At the r2SCAN level, ordered Mg₀.₂Cd₀.₈Se (space group No. 119) shows a min. optical phonon freq. at Γ (imag. as negative) of 35.09 cm-1, an isotropically averaged linear thermal expansion coefficient (TEC) at 300 K of 3.748 ×10⁻⁶ K⁻¹, a Grüneisen constant γ at 300 K of 0.417, an isobaric heat capacity at 300 K of 47.76 J/(mol K) and an entropy (298.15 K) of 83.04 J/(mol K). At the PBEsol level, CuAlS₂ (space group No. 115) shows a min. optical phonon freq. at Γ (imag. as negative) of 99.57 cm-1, an isotropically averaged linear thermal expansion coefficient (TEC) at 300 K of 5.870 ×10⁻⁶ K⁻¹, a Grüneisen constant γ at 300 K of 0.812, an isobaric heat capacity at 300 K of 86.92 J/(mol K) and an entropy (298.15 K) of 106.68 J/(mol K). At the r2SCAN level, AuSbSn (space group No. 216) shows a min. optical phonon freq. at Γ (imag. as negative) of 76.15 cm-1, an isotropically averaged linear thermal expansion coefficient (TEC) at 300 K of 18.11 ×10⁻⁶ K⁻¹, a Grüneisen constant γ at 300 K of 2.554, an isobaric heat capacity at 300 K of 77.67 J/(mol K) and an entropy (298.15 K) of 157.23 J/(mol K). According to PBEsol, CdSiAs2 (space group P-4m2) has a min. optical phonon freq. at Γ (imag. as negative) of 43.94 cm-1, an isotropically averaged linear thermal expansion coefficient (TEC) at 300 K of 5.114 ×10⁻⁶ K⁻¹, a Grüneisen constant γ at 300 K of 0.622, an isobaric heat capacity at 300 K of 92.56 J/(mol K) and an entropy (298.15 K) of 139.72 J/(mol K). Experimentally, CdSiAs2 (I-42d) has a standard entropy of 150.8 J/(mol K). According to PBEsol, SnHfSi₂O₈ (space group No. 12) has a min. optical phonon freq. at Γ (imag. as negative) of 95.30 cm-1, an average high-frequency dielectric constant of 4.197, an isotropically averaged linear thermal expansion coefficient (TEC) at 300 K of 4.271 ×10⁻⁶ K⁻¹, a Grüneisen constant γ at 300 K of 1.110, an isobaric heat capacity at 300 K of 208.2 J/(mol K) and an entropy (298.15 K) of 174.4 J/(mol K). At the PET-OMAD-S (machine-learned potential) level, Ta3Cd (space group Cmmm) shows a min. optical phonon freq. at Γ (imag. as negative) of 42.33 cm-1, an isotropically averaged linear thermal expansion coefficient (TEC) at 300 K of 8.957 ×10⁻⁶ K⁻¹, a Grüneisen constant γ at 300 K of 1.810, an isobaric heat capacity at 300 K of 98.28 J/(mol K) and an entropy (298.15 K) of 163.60 J/(mol K). According to PET-OMAD-S (machine-learned potential), CuHf₂Sb₃ (space group No. 115) has a min. optical phonon freq. at Γ (imag. as negative) of 56.96 cm-1, an isotropically averaged linear thermal expansion coefficient (TEC) at 300 K of 13.48 ×10⁻⁶ K⁻¹, a Grüneisen constant γ at 300 K of 2.039, an isobaric heat capacity at 300 K of 148.98 J/(mol K) and an entropy (298.15 K) of 247.20 J/(mol K). According to r2SCAN, ordered Zr₀.₂₅Ti₀.₂₅Hf₀.₅O₂ (space group No. 71) has a min. optical phonon freq. at Γ (imag. as negative) of 65.01 cm-1, an isotropically averaged linear thermal expansion coefficient (TEC) at 300 K of 4.279 ×10⁻⁶ K⁻¹, a Grüneisen constant γ at 300 K of 1.092, an isobaric heat capacity at 300 K of 57.30 J/(mol K) and an entropy (298.15 K) of 56.70 J/(mol K). At the PET-OMAD-S (machine-learned potential) level, Pd₂AgAl (space group No. 123) shows a min. optical phonon freq. at Γ (imag. as negative) of 105.1 cm-1, an isotropically averaged linear thermal expansion coefficient (TEC) at 300 K of 13.02 ×10⁻⁶ K⁻¹, a Grüneisen constant γ at 300 K of 2.186, an isobaric heat capacity at 300 K of 95.88 J/(mol K) and an entropy (298.15 K) of 135.00 J/(mol K). According to r2SCAN, TiNiAl₂ (space group No. 63) has a min. optical phonon freq. at Γ (imag. as negative) of 161.7 cm-1, an isotropically averaged linear thermal expansion coefficient (TEC) at 300 K of 9.424 ×10⁻⁶ K⁻¹, a Grüneisen constant γ at 300 K of 1.534, an isobaric heat capacity at 300 K of 90.00 J/(mol K) and an entropy (298.15 K) of 95.72 J/(mol K). According to r2SCAN, HfB (space group No. 63) has a min. optical phonon freq. at Γ (imag. as negative) of 168.0 cm-1, an isotropically averaged linear thermal expansion coefficient (TEC) at 300 K of 5.830 ×10⁻⁶ K⁻¹, a Grüneisen constant γ at 300 K of 1.403, an isobaric heat capacity at 300 K of 40.12 J/(mol K) and an entropy (298.15 K) of 43.80 J/(mol K). According to r2SCAN, BaCa₂As₂ (space group No. 164) has a min. optical phonon freq. at Γ (imag. as negative) of 76.37 cm-1, an isotropically averaged linear thermal expansion coefficient (TEC) at 300 K of 12.46 ×10⁻⁶ K⁻¹, an in-plane (⊥ c) coefficient of linear thermal expansion at 300 K of 11.13 ×10⁻⁶ K⁻¹, a c-axis coefficient of thermal expansion (CTE) at 300 K of 15.10 ×10⁻⁶ K⁻¹, a Grüneisen constant γ at 300 K of 1.190 and an isobaric heat capacity at 300 K of 121.40 J/(mol K). At the PET-OMAD-S (machine-learned potential) level, Ba₂ZnTeO₆ (space group No. 225) shows a min. optical phonon freq. at Γ (imag. as negative) of 78.68 cm-1, an isotropically averaged linear thermal expansion coefficient (TEC) at 300 K of 13.76 ×10⁻⁶ K⁻¹, a Grüneisen constant γ at 300 K of 2.042, an isobaric heat capacity at 300 K of 215.4 J/(mol K) and an entropy (298.15 K) of 256.4 J/(mol K). According to PBEsol, ordered Ge₀.₅Si₀.₅C (space group No. 160) has a min. optical phonon freq. at Γ (imag. as negative) of 202.3 cm-1, an isotropically averaged linear thermal expansion coefficient (TEC) at 300 K of 2.978 ×10⁻⁶ K⁻¹, an in-plane (⊥ c) coefficient of linear thermal expansion at 300 K of 2.984 ×10⁻⁶ K⁻¹, a c-axis coefficient of thermal expansion (CTE) at 300 K of 2.967 ×10⁻⁶ K⁻¹, a Grüneisen constant γ at 300 K of 0.806 and an isobaric heat capacity at 300 K of 30.24 J/(mol K). According to PBEsol, ordered Hf₀.₅Zr₀.₅Ge (space group No. 123) has a min. optical phonon freq. at Γ (imag. as negative) of 83.04 cm-1, an isotropically averaged linear thermal expansion coefficient (TEC) at 300 K of 8.140 ×10⁻⁶ K⁻¹, an in-plane (⊥ c) coefficient of linear thermal expansion at 300 K of 8.165 ×10⁻⁶ K⁻¹, a c-axis coefficient of thermal expansion (CTE) at 300 K of 8.088 ×10⁻⁶ K⁻¹, a Grüneisen constant γ at 300 K of 1.498 and an isobaric heat capacity at 300 K of 47.80 J/(mol K). At the PBEsol level, BaSrSi (space group Pnma) shows a min. optical phonon freq. at Γ (imag. as negative) of 44.24 cm-1, an isotropically averaged linear thermal expansion coefficient (TEC) at 300 K of 16.07 ×10⁻⁶ K⁻¹, a Grüneisen constant γ at 300 K of 1.215, an isobaric heat capacity at 300 K of 73.86 J/(mol K) and an entropy (298.15 K) of 131.85 J/(mol K). According to PBEsol, ZrIrSb (space group No. 216) has a min. optical phonon freq. at Γ (imag. as negative) of 173.2 cm-1, an average high-frequency dielectric constant of 15.89, an isotropically averaged linear thermal expansion coefficient (TEC) at 300 K of 6.394 ×10⁻⁶ K⁻¹, a Grüneisen constant γ at 300 K of 1.679, an isobaric heat capacity at 300 K of 71.61 J/(mol K) and an entropy (298.15 K) of 100.65 J/(mol K). At the r2SCAN level, Ti2WCu (space group P4/mmm) shows a min. optical phonon freq. at Γ (imag. as negative) of 139.3 cm-1, an isotropically averaged linear thermal expansion coefficient (TEC) at 300 K of 8.512 ×10⁻⁶ K⁻¹, a Grüneisen constant γ at 300 K of 1.546, an isobaric heat capacity at 300 K of 97.32 J/(mol K) and an entropy (298.15 K) of 130.60 J/(mol K). According to PBEsol, Pb2CdSTe2 (space group P-3m1) has a min. optical phonon freq. at Γ (imag. as negative) of 48.50 cm-1, an isotropically averaged linear thermal expansion coefficient (TEC) at 300 K of 19.72 ×10⁻⁶ K⁻¹, a Grüneisen constant γ at 300 K of 2.224, an isobaric heat capacity at 300 K of 152.88 J/(mol K) and an entropy (298.15 K) of 300.90 J/(mol K). At the PBEsol level, BaMg₂Sb₂ (space group No. 139) shows a min. optical phonon freq. at Γ (imag. as negative) of 55.07 cm-1, an isotropically averaged linear thermal expansion coefficient (TEC) at 300 K of 17.57 ×10⁻⁶ K⁻¹, an in-plane (⊥ c) coefficient of linear thermal expansion at 300 K of 18.96 ×10⁻⁶ K⁻¹, a c-axis coefficient of thermal expansion (CTE) at 300 K of 14.78 ×10⁻⁶ K⁻¹, a Grüneisen constant γ at 300 K of 1.475 and an isobaric heat capacity at 300 K of 121.90 J/(mol K). At the PBEsol level, ordered Sc₀.₂₅In₀.₅Al₀.₂₅N (space group No. 82) shows a min. optical phonon freq. at Γ (imag. as negative) of 136.9 cm-1, an average high-frequency dielectric constant of 6.569, an isotropically averaged linear thermal expansion coefficient (TEC) at 300 K of 3.369 ×10⁻⁶ K⁻¹, a Grüneisen constant γ at 300 K of 0.697, an isobaric heat capacity at 300 K of 36.86 J/(mol K) and an entropy (298.15 K) of 36.24 J/(mol K). According to PBEsol, L21 TiRu₂Si has a min. optical phonon freq. at Γ (imag. as negative) of 261.2 cm-1, an isotropically averaged linear thermal expansion coefficient (TEC) at 300 K of 6.492 ×10⁻⁶ K⁻¹, a Grüneisen constant γ at 300 K of 1.859, an isobaric heat capacity at 300 K of 89.52 J/(mol K) and an entropy (298.15 K) of 94.04 J/(mol K). At the PBEsol level, ordered In₀.₂₅Al₀.₇₅N (space group No. 6) shows a min. optical phonon freq. at Γ (imag. as negative) of 130.6 cm-1, an isotropically averaged linear thermal expansion coefficient (TEC) at 300 K of 3.492 ×10⁻⁶ K⁻¹, a Grüneisen constant γ at 300 K of 0.808, an isobaric heat capacity at 300 K of 33.14 J/(mol K) and an entropy (298.15 K) of 26.52 J/(mol K). According to r2SCAN, KSbO₂ (space group No. 15) has a min. optical phonon freq. at Γ (imag. as negative) of 67.70 cm-1, an isotropically averaged linear thermal expansion coefficient (TEC) at 300 K of 29.36 ×10⁻⁶ K⁻¹, a Grüneisen constant γ at 300 K of 1.118, an isobaric heat capacity at 300 K of 86.48 J/(mol K) and an entropy (298.15 K) of 111.64 J/(mol K). According to PBEsol, GaAl₂SbAs₂ (space group No. 44) has a min. optical phonon freq. at Γ (imag. as negative) of 66.92 cm-1, an isotropically averaged linear thermal expansion coefficient (TEC) at 300 K of 4.638 ×10⁻⁶ K⁻¹, a Grüneisen constant γ at 300 K of 0.589, an isobaric heat capacity at 300 K of 136.68 J/(mol K) and an entropy (298.15 K) of 188.88 J/(mol K). According to PBEsol, layered hexagonal MgMoN₂ (under 6 GPa) has a min. optical phonon freq. at Γ (imag. as negative) of 128.5 cm-1, an isotropically averaged linear thermal expansion coefficient (TEC) at 300 K of 4.842 ×10⁻⁶ K⁻¹, an in-plane (⊥ c) coefficient of linear thermal expansion at 300 K of 4.595 ×10⁻⁶ K⁻¹, a c-axis coefficient of thermal expansion (CTE) at 300 K of 5.335 ×10⁻⁶ K⁻¹, a Grüneisen constant γ at 300 K of 1.430 and an isobaric heat capacity at 300 K of 66.44 J/(mol K). According to r2SCAN, W₃Ti (space group No. 123) has a min. optical phonon freq. at Γ (imag. as negative) of 141.9 cm-1, an isotropically averaged linear thermal expansion coefficient (TEC) at 300 K of 5.407 ×10⁻⁶ K⁻¹, a Grüneisen constant γ at 300 K of 1.681, an isobaric heat capacity at 300 K of 96.44 J/(mol K) and an entropy (298.15 K) of 128.00 J/(mol K). According to r2SCAN, RhAsSe (space group No. 198) has a min. optical phonon freq. at Γ (imag. as negative) of 128.3 cm-1, an isotropically averaged linear thermal expansion coefficient (TEC) at 300 K of 7.339 ×10⁻⁶ K⁻¹, a Grüneisen constant γ at 300 K of 1.471, an isobaric heat capacity at 300 K of 69.48 J/(mol K) and an entropy (298.15 K) of 82.95 J/(mol K).